First-principles data

compound	symmetry	system	method	work function φ [eV]
LaPdTl	P-62m	(11-21) surface, ending in 2 Pd over 2 La	r2SCAN meta-GGA	3.20
orthorhombic Ba<sub>3</sub>Sb<sub>4</sub>	Fdd2	(1 0 1) face, Sb-terminated, with Sb and 2 Ba beneath	r2SCAN+rVV10	3.56
monoclinic MnPd<sub>3</sub>O<sub>8</sub>	P2/m	(1 0 1) face	r2SCAN meta-GGA	7.29
Y4Ge2N	I4/mmm	(001) surface, 22.6 Å film	TM	2.79